We ran DFT (r2SCAN) on NiCo3Rh2 (C2/m) (-1% uniaxial strain along [001]) and found that its maximum first-shell bond length around rhodium is 2.670 angstrom and its mean strain normal to the load axis is 0.354 %.